Computed values

BiCaF6 (C2/m) by HSE06 hybrid DFT → calculated 1L band gap 1.29 eV